Simulation summary

Calculations on RbH3P2O6 [P-1] (at 300 K) with r2SCAN yield an a-axis lattice thermal conductivity of a single 100 nm grain of 1.0 W/(m·K), an intragranular κ_lat along the b axis (grain size 100 nm) of 1.3 W/(m·K) and an intragrain lattice thermal conductivity along c for a grain size of 100 nm of 0.72 W/(m·K).